Q: What does vdW-DF-cx give for BaCdTeS in Cmc2_1, no. 36?
A: The unit cell volume is 485.8 Å³ and the number of formula units Z is 4.